PET-OMAD-S (machine-learned potential) predicts that Ga2NP (P-4m2) (remark: without LO-TO splitting) has a highest zone-center phonon frequency of 511 cm-1.